Simulation summary

Rb2PdGe2S6 [Immm] by rev-vdW-DF2 => magnetic moment per formula unit 0.00 μB